{"compound": "Au3B2", "space_group": "R-3c", "system": "using the Pt3B2 cell parameters", "method": "vdW-DF-C09", "computed band gap [eV]": 0.00}
{"compound": "Sr2SnSbP", "space_group": "P2_1/m", "method": "HSE06 + SOC", "Seebeck coefficient at zero doping and 600 K with 1/τ(E) ∝ DOS(E) [μV K⁻¹]": -700, "Seebeck coefficient at zero doping and 900 K with 1/τ(E) ∝ DOS(E) [μV K⁻¹]": -471}
{"compound": "Rb2NaTiF6", "space_group": "Immm", "method": "r2SCAN+U", "c-axis hole mass m_h,c [mₑ]": 24, "hole mass along the a-axis [mₑ]": 43}
{"compound": "Na6ZnBr6Cl2", "space_group": "Fm-3m", "method": "r2SCAN+rVV10 shifted to the HSE06 gap", "refractive index extrapolated to infinite wavelength": 1.71, "high-frequency relative permittivity": 2.92, "real part of the complex refractive index at 589 nm": 1.74, "Abbe number": 36, "direct-transition absorption onset at α = 1 × 10⁴ cm⁻¹ [eV]": 4.95, "computed onset energy in excess of the band gap E_g [eV]": 0.19}
{"compound": "ZrP2Se6", "space_group": "R3", "system": "T/K = 600", "method": "r2SCAN+rVV10", "lattice thermal conductivity along the a axis within a single 100 nm grain [W/mK]": 1.1, "lattice thermal conductivity along the b axis within a single 100 nm grain [W/mK]": 1.1, "lattice contribution to the thermal conductivity along c within one grain of size 100 nm [W/mK]": 0.33}
{"compound": "Zr2SeS3", "space_group": "C2/m", "method": "HSE06 + SOC", "carrier concentration n = p in the undoped material at 600 K [cm⁻³]": 4.4e+14, "carrier concentration n = p in the undoped material at 900 K [cm⁻³]": 5.8e+16}
{"compound": "Rb2GdErS4", "space_group": "P-3m1", "method": "r2SCAN+rVV10", "splitting between the top valence band and the next same-spin band [eV]": 0.00}
{"compound": "SnMgSe2", "space_group": "P63mc", "system": "+1.6% uniaxial strain along [1-100], other dimensions held", "method": "r2SCAN+rVV10", "minimum optical phonon frequency ω_min at the Γ point (imaginary modes negative) [1/cm]": 21.12}
{"compound": "MnPd12Pt3", "space_group": "P4/mmm", "method": "r2SCAN meta-GGA", "density of states at the Fermi energy including spin-orbit interaction [per eV per atom]": 1.35}
{"compound": "AgMg2NpO6", "space_group": "R3", "method": "r2SCAN shifted to the HSE06 gap", "real part of the refractive index at 589 nm with the electric field perpendicular to c": 3.67, "refractive index along the c axis at 589 nm": 3.51}
{"compound": "rutile tin(IV) oxide", "system": "hydrogen in an interstitial position neighboring hydrogen in an interstitial position", "method": "HSE06 hybrid DFT", "total spin moment for q = +2 [μB]": 0}
{"compound": "Na3ScCl6", "space_group": "P6_3/mcm", "method": "r2SCAN+rVV10", "shear modulus G [GPa]": 10, "Young's modulus (Y) [GPa]": 25}
{"compound": "Bi4SiSe7", "space_group": "P-3m1", "system": "holes", "method": "HSE06 + SOC", "S at carrier concentration 1e+18 cm⁻³ and T = 300 K [μV K⁻¹]": 475, "S at carrier concentration 1e+19 cm⁻³ and T = 300 K [μV K⁻¹]": 310, "S at carrier concentration 1e+20 cm⁻³ and T = 300 K [μV K⁻¹]": 177}
{"compound": "Ag2InAlO4", "space_group": "P-3m1", "method": "r2SCAN + SOC", "remark": "The undoped crystal's own electrons and holes change the coefficient by 10 μV/K or more up to 10¹⁸ per cm³ at 900 K, and the second set's often at heavier doping and lower temperature too. Those values hang on the gap, and on giving electrons and holes the same relaxation time. r2SCAN usually makes a gap too narrow. HSE06 gives these bands a gap of 2.03 eV", "S_a (undoped, 900 K) [μV K⁻¹]": -247, "intrinsic Seebeck coefficient along the c axis at 900 K [μV K⁻¹]": -515}
{"compound": "Ag2Al2SeS3", "space_group": "C2", "method": "HSE06 hybrid DFT", "mass per unit volume [g/cm3]": 4.160, "average nearest-neighbour interatomic distance [Å]": 2.355, "lattice parameter a [Å]": 11.96, "unit cell dimension b [Å]": 5.769, "unit-cell edge length c [Å]": 5.851, "β (conventional cell) [°]": 118.4}
{"compound": "SrYPd2In4", "space_group": "Amm2", "method": "r2SCAN meta-GGA", "CIE 1976 lightness": 78, "CIELAB red-green coordinate a*": -1, "color parameter b*": 0.00, "C* (CIELAB color)": 1}
{"compound": "MnHfH6", "space_group": "R-3m", "method": "r2SCAN meta-GGA", "ΔH_f [eV atom⁻¹]": -0.02}
{"compound": "Mg4ZrN4", "space_group": "P-1", "system": "T/K = 600", "method": "r2SCAN meta-GGA", "lattice thermal conductivity [W/mK]": 3.4, "κ_lat without phonon-isotope scattering [W/mK]": 3.4, "lattice thermal conductivity at a grain size of 100 nm [W/mK]": 2.8, "thermal diffusivity α (lattice only) [mm²/s]": 1.1, "isochoric volumetric heat capacity [MJ/(m³ K)]": 2.99, "mode-heat-capacity-weighted average anharmonic linewidth as a percentage of frequency": 5.2}
{"compound": "SmHP4O12", "space_group": "P-1", "method": "r2SCAN meta-GGA", "hydrogen electric field gradient (V_zz) [×10²¹ V/m²]": 2.95, "H-site field-gradient asymmetry parameter": 0.12, "magnitude of C_Q(H) [MHz]": 0.204, "frequency of the uppermost H NQR line [MHz]": 0.159}
{"compound": "LuHfN2", "space_group": "P4/mmm", "system": "spin-orbit: if heavy", "method": "Ziman's formula (on r2SCAN's electron-phonon coupling, with PBEsol's spin-orbit correction)", "phonon-limited TCR at room temperature (r2SCAN, including any SOC correction) [% per K]": 0.430}
{"compound": "Pd2PtSe6", "space_group": "C2/m", "method": "r2SCAN+rVV10", "imaginary part of the interband dielectric function at 0.5 eV": 2.4, "imaginary part of the interband dielectric function at 0.75 eV": 7.5, "imaginary part of the interband dielectric function at 1 eV": 9.9, "imaginary part of the interband dielectric function at 1.25 eV": 25, "imaginary part of the interband dielectric function at 1.5 eV": 23, "imaginary part of the interband dielectric function at 2 eV": 23}
{"compound": "Mg5FeRh6", "space_group": "Immm", "method": "r2SCAN meta-GGA", "shear modulus G [GPa]": 71.6, "Young's modulus (Y) [GPa]": 183, "lateral contraction ratio ν": 0.28, "mass per unit volume [g/cm3]": 7.61, "bulk modulus B [GPa]": 138, "elastic anisotropy (universal index)": 0.23}
{"compound": "Co(SO4)F", "space_group": "P-1", "system": "at 300 K", "method": "r2SCAN+U", "third-order anharmonic force in classically sampled thermal configurations as a percent of the harmonic force": 14, "100 × τ_4ph⁻¹/τ_total⁻¹ for heat-carrying modes": 26, "Wigner coherence term as a percentage of total κ_L": 11}
{"compound": "Ca2RhAgN", "space_group": "P4/mmm", "method": "r2SCAN meta-GGA", "incompressibility [GPa]": 82}
{"compound": "NaAuSe2 (010) surface", "space_group": "P2_1/c", "system": "12.5 Å slab", "method": "HISS", "computed band gap [eV]": 0.93}
{"compound": "LaNi4P2", "space_group": "P4_2/mnm", "method": "r2SCAN meta-GGA", "CIE 1976 lightness": 75, "CIELAB red-green coordinate a*": 4, "color parameter b*": 9, "C* (CIELAB color)": 10}
{"compound": "EuNi5", "space_group": "P6/mmm", "method": "r2SCAN meta-GGA", "incompressibility [GPa]": 142}
{"compound": "IrMn", "space_group": "P4/mmm", "system": "biaxially strained by +1.5% in the (001) plane", "method": "LDA (VWN)", "magnetic moment per atom [μ_B/atom]": 0.00}
{"compound": "AgRh2Se4", "space_group": "Fd-3m", "method": "r2SCAN meta-GGA", "Ag 4d electron count per atom (filled states)": 9.7, "E_F-referenced center of mass of the occupied Ag 4d partial DOS [eV]": -4.15, "Rh 4d electron count per atom (filled states)": 8.0, "E_F-referenced center of mass of the occupied Rh 4d partial DOS [eV]": -2.51, "Se 4p electron count per atom (filled states)": 4.4, "E_F-referenced center of mass of the occupied Se 4p partial DOS [eV]": -3.47}
{"compound": "CdZnSe2", "space_group": "P-4m2", "system": "Se vacancy, in the growth that favours it most", "method": "r2SCAN+rVV10 with HSE06 band edges", "remark": "further charges may be stable", "formation energy with the Fermi level at midgap [eV]": 1.48}
{"compound": "Ca2Pd3AgAs4", "space_group": "P-4m2", "method": "r2SCAN meta-GGA", "λ at the reflectance dip [nm]": 470, "dip reflectivity R_dip [%]": 25}
{"compound": "MgCdSc8Zr2", "space_group": "I4/mmm", "system": "biaxially strained by +1.6% in the (110) plane", "method": "r2SCAN+D3(BJ)", "density of electronic states g(E) within roughly 0.4 eV on either side of the Fermi level [states/eV per atom]": 1.328, "elastic strain energy [meV atom⁻¹]": 5.088, "average of the two in-plane principal stresses (tension taken as positive) [GPa]": 2.068}